Calculated properties

1. α-thorium tetrachloride, holes: r²SCAN + SOC highest power factor over relaxation time (300 K) 4.7 ×10¹⁰ W/(m K² s), highest power factor over relaxation time (600 K) 12 ×10¹⁰ W/(m K² s), highest power factor over relaxation time (900 K) 20 ×10¹⁰ W/(m K² s)
2. beta-hafnium molybdate: r²SCAN mean Bader basin volume (Hf) 9.5 Å³, mean Bader basin volume (Mo) 9.6 Å³, mean Bader basin volume (O) 14.1 Å³
3. rhombohedral Au2 Cu1 Mg4 (#166): r²SCAN width of hyperbolic range 0.00 eV, mean interband ε2 from 800 to 2500 nm 48
4. cubic As1 Ba1 Rb1 (#216): PET-OMAD-S (machine-learned potential) shear modulus (Hill average) 8.36 GPa, Young's modulus (Hill average) 21.32 GPa, elastic constant C11 36.96 GPa, elastic constant C12 5.17 GPa, elastic constant C44 5.28 GPa, Poisson's ratio (Hill average) 0.275
5. amorphous As25Se70S5: r²SCAN with HSE06's shift (remark: a learned potential made the glass) refractive index at 1550 nm 2.782
6. rhombohedral La3 Na3 Pa1 S8 (#166): r²SCAN+rVV10 site moments (Pa) 0.89 μB
7. ScSnO2F (P4mm): r²SCAN mean Bader basin volume (Sc) 8.9 Å³, mean Bader basin volume (Sn) 21.8 Å³, mean Bader basin volume (O) 14.3 Å³, mean Bader basin volume (F) 14.3 Å³
8. rhombohedral Mg4 Pt3 (#166): r²SCAN width of hyperbolic range 0.00 eV, mean interband ε2 from 800 to 2500 nm 43
9. AlB5N6 (P3m1), -2.4% biaxial strain in the (10-10) plane: GW (G0W0 from PBE) computed band gap 4.9 eV
10. laihunite (Fe3Si2O8): HSE magnetic moment 0.0 μB/atom
11. tetragonal Cu2 In2 Ni1 Pd1 Zr2 (#115): r²SCAN resistivity at 300 K 30 μΩ cm
12. Ta4Zr2C3 (P31m): SevenNet-l3i5 (machine-learned potential) (remark: doubtful: the cell is unstable against strain in DFT) shear modulus (Hill average) 82.66 GPa, Young's modulus (Hill average) 218.3 GPa, elastic constant C11 339.3 GPa, elastic constant C12 127.9 GPa, elastic constant C13 137.5 GPa, elastic constant C33 339.0 GPa
13. C10H22N4S2 (P21/c): r²SCAN+rVV10 energy above hull 140 meV/atom, cohesive energy 4.18 eV/atom, density 1.23 g/cm³
14. tetragonal B2 Ca2 Ge1 O7 (#113), electrons: HSE06 + SOC Seebeck coefficient at 300 K (doping 1e+18 per cm³) -423 μV/K, Seebeck coefficient at 300 K (doping 1e+19 per cm³) -231 μV/K, Seebeck coefficient at 300 K (doping 1e+20 per cm³) -80 μV/K
15. tetragonal Cr1 Nb2 O6 (#136): an independent-particle absorption spectrum (r²SCAN, shifted to HSE06's gap) (remark: by direct transitions alone, 0.35 eV above the indirect gap) photon energy at which absorption reaches 1 per μm 1.28 eV
16. Sc2MgZr2 (P-3m1): r²SCAN shear modulus 34.7 GPa, Young's modulus 88.2 GPa, Poisson ratio 0.27, density 4.10 g/cm³, hydrostatic bulk modulus 64.2 GPa, universal anisotropy index 0.71
17. hexagonal Al1 B8 Hf3 (#191): r²SCAN colour CIELAB (L*) 76, colour CIELAB (a*) 1, colour CIELAB (b*) 0.00, colour CIELAB (C*) 1
18. MgTiWO6 (P-31c): HSE electronic permittivity 4.60, refractive index 2.14, birefringence 0.439, reflectance below the gap 0.133, electronic polarisability 12.9 Å³ per formula unit
19. monoclinic Ag1 Y5 (#12): r²SCAN states at the Fermi level per eV per atom of its element (Y 4d) 0.94, states at the Fermi level per eV per atom of its element (Ag 4d) 0.086
20. orthorhombic SiTe (silicon monotelluride) (#36): r²SCAN + SOC (remark: The undoped crystal's own electrons and holes change the coefficient by 10 μV/K or more up to 10¹⁸ per cm³ at 600 K and up to 10¹⁹ at 900 K, and the second set's often at heavier doping and lower temperature too. Those values, of which some even have their sign reversed, hang on the gap, and on giving electrons and holes the same relaxation time. r2SCAN usually makes a gap too narrow. HSE06 gives these bands a gap of 0.91 eV) undoped Seebeck coefficient with scattering by density of states (300 K) -838 μV/K, undoped Seebeck coefficient with scattering by density of states (600 K) -501 μV/K, undoped Seebeck coefficient with scattering by density of states (900 K) -351 μV/K
21. orthorhombic C1 N4 Si2(111) slab (#41): r²SCAN+rVV10 (remark: may be polar) surface energy 1.8 J/m2
22. HfFeGe (P-62m): r²SCAN density 10.93 g/cm³, energy above competing phases 20 meV/atom, cohesive energy 5.54 eV/atom, states at Fermi level 0.43 per eV per atom
23. monoclinic lithium carbonate: MS2 formation energy -1.9 eV/atom [measured: formation enthalpy -1215.9 kJ/mol (298 K)]
24. tetragonal La1 Rh1 Ti1 (#129): r²SCAN reflectance (450 nm) 51 %, reflectance (550 nm) 51 %, reflectance (633 nm) 47 %, reflectance (650 nm) 48 %